compound; symmetry; method; remark; formation energy [eV/atom]
GaAlMg2As2O2; Pc; optPBE-vdW; -; -1.49
TiNiAu; I4mm; DFT-r2SCAN; -; -0.47
Ag2Au3Cd3; C2/m; DFT-HSE06; -; -0.16
HfAu2; I4/mmm; r2SCAN+D3; -; -0.60
Cu4PbCdO6; Pmm2; rMS-RPBEl; doubtful: it includes the strain energy of another functional's geometry; -0.51
Co4YCa; F-43m; DFT-r2SCAN; -; 0.05
Zn4CuRu; Cmmm; DFT-r2SCAN; -; -0.05
Pd3Ni2; C2/m; DFT-r2SCAN; -; 0.02